Calculated properties

r2SCAN predicts that N on O's site next to Si on Ga's site in β-Ga2O3 (C2/m) has a minimum computed energy of the pair at 3.4 Å relative to the pair at its shortest separation (total charge 0) of 0.07 eV, a minimum computed energy of the pair at 3.57 Å relative to the pair at its shortest separation (total charge 0) of 0.12 eV, a minimum computed energy of the pair at 4.23 Å relative to the pair at its shortest separation (total charge 0) of 0.05 eV, a minimum computed energy of the pair at 4.34 Å relative to the pair at its shortest separation (total charge 0) of 0.01 eV and a minimum computed energy of the pair at 4.41 Å relative to the pair at its shortest separation (total charge 0) of 0.12 eV.
r2SCAN predicts that InSc3Se (P21/m, no. 11) (remark: metallic, and in good metals electrons carry most of the heat) has a B/G ratio of 2.03, a longitudinal elastic wave velocity (vl) of 4.95 km s⁻¹, a transverse speed of sound of 2.70 km s⁻¹, an average sound velocity of 3.01 km s⁻¹, a Debye temperature TD of 319 K and a minimal lattice thermal conductivity (k_min) of 0.73 W/mK.
r2SCAN with HSE06 band edges gives a Zn vacancy defect (Vac(Zn)) in WZnN2 (P63/mmc, no. 194) (reservoirs: phases into which the host would decompose) (remark: Its formation energy is below zero at every Fermi level, so either the crystal takes up this defect in bulk, or a competing phase that would limit it isn't listed) a formation energy E_f of the defect with charge 0 for a Fermi level at the top of the valence band of -0.49 eV, a formation energy E_f of the defect with charge -1 for a Fermi level at the top of the valence band of -0.48 eV and a formation energy E_f of the defect with charge -2 for a Fermi level at the top of the valence band of -0.43 eV.
r2SCAN predicts that Ca2LiSiN3 (P21/c, no. 14) (at T = 300 K) has a κL along a in a single 100 nm grain of 2.1 W/mK, a κL ∥ b (within one 100 nm grain) of 2.6 W/mK and a κL along c in a single 100 nm grain of 3.2 W/mK.
r2SCAN predicts that a-SiCN:H (43 at.% Si, 11 at.% C, 19 at.% N and 27 at.% H, 2.279 g/cc) (remark: a learned potential made the glass) has an ε(0) of 8.526.
r2SCAN predicts that beta-strontium hafnium sulfide has a pressure coefficient dω/dp of the highest optical phonon of 5.7 cm-1/GPa, a Grueneisen coefficient of the highest-lying vibrational mode of 1.05, a minimum Grüneisen coefficient of vibrational modes with wavenumbers of at least 50 cm-1 of 0.7 and a B of 78 GPa.
r2SCAN+rVV10 gives PtK4As2 (R-3m, no. 166) an energy offset ΔE to the next same-spin valence band of 0.18 eV.
r2SCAN+rVV10 gives Mg2SrK3Cl9 (P-3m1, no. 164) a per-atom electron population of the occupied K(3p) states of 6.0, an occupied K 3p band center relative to the valence band maximum of -11.78 eV, a per-atom electron population of the occupied Cl(3p) states of 5.8 and an occupied Cl 3p band center relative to the valence band maximum of -1.28 eV.
HSE06 predicts that ordered CdS0.375Se0.625 (P3m1, no. 156) has a calculated maximum bandgap in the neighbourhood of the Fermi energy of 1.664 eV and a calculated electronic gap between occupied and empty levels of 1.664 eV.
r2SCAN shifted to the HSE06 gap gives NaIrS2O8 (C2/m, no. 12) a n(0) of 1.75, an optical dielectric constant of 3.07, a refractive index at 589 nm of 1.78, a long-wavelength Δn of 0.027, a birefringence at a wavelength of 589 nm of 0.029 and an Abbe's number of 44.
r2SCAN gives Al6AuSr (P4/mmm, no. 123) a ρ(300 K) of 15 uOhm cm.
rSCAN gives TlRhNbLi (F-43m, no. 216) a cell volume per atom of 16 Å3/atom.
r2SCAN gives the (0001) surface of Sr2Ir5Ga2 (R-3m) a r2SCAN energy change on adsorption of N2 without dissociation of -1.68 eV.
r2SCAN gives Al2CuIr2CrTi2 (P-4m2, no. 115) a bulk modulus B0 of 185 GPa.
r2SCAN+D4 gives the (10-10) face of CuCaAs (P-62m, no. 189) (11.7-Å-thick slab) (remark: doubtful: the gap is so narrow that the bands may be crossed or inverted) a calculated Eg of 0.0 eV.
r2SCAN+U gives Li4MnSi2O7 (Cc) a total magnetic moment per atom of 0.4 Bohr magnetons per atom.